Calculated properties

CCr2GeLaSi (P4mm, no. 99); rev-vdW-DF2; net magnetic moment μ: 0.34 μ_B/atom
N12P6SZn4 (I-43m, no. 217), electrons in the conduction band; r²SCAN + spin-orbit coupling; peak relaxation-time-normalized power factor at room temperature with S at least 100 μV K⁻¹ in absolute value: 3.5 ×10¹⁰ W/(m K² s); peak relaxation-time-normalized power factor at 600 K with S at least 100 μV K⁻¹ in absolute value: 17 ×10¹⁰ W/(m K² s)
P6Pd4Sr (C2/c, no. 15); r²SCAN + spin-orbit coupling; spin-orbit-induced spin splitting in the valence band: 0.00 meV; spin-splitting coefficient αVB: 0.00 eV Å; conduction-band spin splitting Δc: 0.00 meV; conduction band spin splitting parameter αc: 0.00 eV Å
CuFrGd2S4 (Cmcm, no. 63); r²SCAN+rVV10; ΔHf: -1.87 eV atom⁻¹
TmTc2 (P63/mmc); r2SCAN; worst-axis ρ0λ: 12.2 ×10⁻¹⁶ Ω m²
trigonal CaMg2As2(0001) contacted by cubic TiC(100), lattice match 2; r²SCAN+rVV10 with HSE06 band edges (remark: this method failed a lab check: a barrier's change between two metals on one substrate); barrier height ΦBn: 1.05 eV; barrier height ΦBp: 0.792 eV
CdSe (P63mc), interstitial Cd; DD-RSH-CAM (remark: further charges may be stable); (+/2+) level relative to the valence band maximum: 2.00 eV; (+/2+) level's depth below the conduction band minimum: 0.06 eV; (0/+) level relative to the valence band maximum: 2.04 eV; (0/+) level's depth below the conduction band minimum: 0.02 eV
AgCa3Ga2 (P4/mmm, no. 123); PBEsol; 300 K lattice-scattering resistivity in the basal plane: 27.32 μΩ·cm; phonon-limited resistivity along the c axis at room temperature: 35.84 μΩ·cm; electron-phonon coupling strength λ: 0.794; electronic MFP λe (T = 300 K): 5.967 nm
P4S13V2 (P-1, no. 2), for T = 300 K; r²SCAN+rVV10; median free path ℓ of the phonons that carry heat: 32 nm; median velocity of the phonons responsible for heat conduction: 2.1 km s⁻¹; median lifetime of heat-carrying phonons: 14 ps
Mo14NbSc (Cmmm, no. 65); r2SCAN; color coordinate L*: 82; CIELAB a*: 2; yellowness (b*): 1; C*ab: 2
GdGeKS4 (P21, no. 4); r²SCAN+rVV10; NN Ge–S separation: 2.18 Å; NN Gd–S separation: 2.81 Å; NN K–S separation: 3.17 Å
AsCoIn (Pmn21, no. 31); r2SCAN; real part of the relative permittivity at 633 nm: 11; imaginary permittivity ε″ at 633 nm: 26